{"compound": "Zr3Ru2Rh4B6", "space_group": "P1, No. 1", "method": "DFT (r2SCAN)", "cell volume (Z = 1) [Å³]": 178.9}
{"compound": "Nb2PtSe6", "space_group": "C2/m, No. 12", "method": "r²SCAN+rVV10", "unit cell volume [Å³]": 400.5, "number of formula units Z": 2}
{"compound": "Fe3Co3Pt2", "space_group": "Pmmm", "method": "optB88-vdW", "unit-cell volume (8 atoms) [Å³]": 101.4}
{"compound": "Mg2SiO4", "space_group": "C2/m, No. 12", "method": "MACE-MPA-0+D3(BJ) (machine-learned potential)", "unit cell volume (14 atoms) [Å³]": 128.2}
{"compound": "GdAuAl3", "space_group": "I4mm, No. 107", "method": "DFT (r2SCAN)", "unit-cell volume (Z = 2) [Å³]": 196.4, "volume per atom [Å³]": 19.64}
{"compound": "RhPd4", "space_group": "R-3m, No. 166", "method": "DFT (r2SCAN)", "volume of the conventional unit cell (hexagonal axes, Z = 3) [Å³]": 219.9, "volume per atom [Å³]": 14.66}
{"compound": "Zr2Co", "space_group": "I4/mcm, No. 140", "method": "r²SCAN+D4", "cell volume (Z = 4) [Å³]": 222.0}
{"compound": "Ca2Mg2Cu", "space_group": "Cmc21, No. 36", "method": "DFT (r2SCAN)", "unit cell volume (20 atoms) [Å³]": 520.6}
{"compound": "MoHg7P13", "space_group": "P-3, No. 147", "method": "r²SCAN+rVV10", "volume of the conventional unit cell (Z = 2) [Å³]": 915.2}
{"compound": "InSbO4", "space_group": "P21/c, No. 14", "method": "DFT (r2SCAN)", "unit cell volume (12 atoms) [Å³]": 146.6, "volume per atom [Å³]": 12.22}
{"compound": "Mn6Fe6Pt2CoNi", "space_group": "I4mm, No. 107", "method": "DFT (PBEsol)", "remark": "doubtful", "conventional cell volume [Å³]": 354.9, "number of atoms in the cell": 32}
{"compound": "Tl4WO5", "space_group": "Pc, No. 7", "method": "DFT (r2SCAN)", "unit-cell volume [Å³]": 509.0, "number of formula units Z": 2}
{"compound": "Ba6SeTe3S2", "space_group": "C2, No. 5", "method": "DFT (PBEsol)", "unit-cell volume (Z = 2) [Å³]": 893.5}
{"compound": "Pd5Pt", "space_group": "P-62m, No. 189", "method": "DFT (r2SCAN)", "unit-cell volume (Z = 1) [Å³]": 90.22, "volume per atom [Å³]": 15.04}
{"compound": "Pb2CeCrO6", "space_group": "P21/c, No. 14", "method": "r²SCAN+U", "volume of the unit cell [Å³]": 279.4, "number of formula units Z": 2, "volume per atom [Å³]": 13.97}
{"compound": "LiCrGe2O6", "space_group": "R3, No. 146", "method": "DFT (r2SCAN)", "cell volume V (hexagonal axes) [Å³]": 276.0, "number of formula units Z": 3}
{"compound": "CuGa4AlTe8", "space_group": "P-42m, No. 111", "method": "PET-OMat-S (machine-learned potential)", "unit cell volume [Å³]": 437.8, "number of formula units Z": 1}
{"compound": "Cu2InGaSe2Te2", "space_group": "C2", "method": "SevenNet-l3i5 (machine-learned potential)", "unit cell volume (16 atoms) [Å³]": 427.2}
{"compound": "Zr3SnSe6Te2", "space_group": "P1", "method": "rev-vdW-DF2", "unit cell volume [Å³]": 333.9, "number of atoms in the cell": 12}
{"compound": "InAs", "method": "revPBE", "unit-cell volume [Å³]": 242.5, "number of atoms in the cell": 8}
{"compound": "Pb2LuTaO6", "space_group": "R3", "method": "r²SCAN+rVV10", "unit cell volume (hexagonal axes) [Å³]": 423.3, "number of atoms in the cell": 30}
{"compound": "CsHO", "space_group": "Cmc21, No. 36", "method": "DFT (PBEsol)", "unit cell volume [Å³]": 209.7, "number of atoms in the cell": 12, "volume per atom [Å³]": 17.47}
{"compound": "SrCu12", "space_group": "I4/mmm, No. 139", "method": "DFT (r2SCAN)", "unit-cell volume [Å³]": 348.9, "number of formula units Z": 2}
{"compound": "TaNbSe5", "space_group": "I4mm, No. 107", "method": "PET-OMat-S (machine-learned potential)", "unit cell volume (Z = 2) [Å³]": 568.0, "volume per atom [Å³]": 40.57}
{"compound": "Al3Nb3N8", "space_group": "Pm, No. 6", "method": "SevenNet-l3i5 (machine-learned potential)", "unit-cell volume [Å³]": 191.7, "number of atoms in the cell": 14}
{"compound": "Li2LuIn", "space_group": "Fm-3m", "method": "PBEsol+D3(BJ)", "cell volume [Å³]": 280.9, "number of formula units Z": 4, "volume per atom [Å³]": 17.55}
{"compound": "pyrite-type SiN2", "method": "PET-OMat-S (machine-learned potential)", "unit cell volume (12 atoms) [Å³]": 89.85, "volume per atom [Å³]": 7.488}
{"compound": "TiPt7", "space_group": "P-6m2", "method": "DFT (PBEsol)", "cell volume (8 atoms) [Å³]": 120.0}
{"compound": "AgInZrSe2S2", "space_group": "Imma, No. 74", "method": "DFT (r2SCAN)", "unit cell volume [Å³]": 678.7, "number of atoms in the cell": 28}
{"compound": "Tl2SrCaF6", "space_group": "P21/c", "method": "DFT (r2SCAN)", "unit-cell volume [Å³]": 372.2, "number of atoms in the cell": 20}
{"compound": "VCoB", "space_group": "Pnma, No. 62", "method": "DFT (r2SCAN)", "volume of the conventional unit cell [Å³]": 112.0, "number of formula units Z": 4, "volume per atom [Å³]": 9.330}
{"compound": "Sn", "space_group": "Pm-3m", "method": "PW91", "volume of the conventional unit cell (1 atom) [Å³]": 29.39}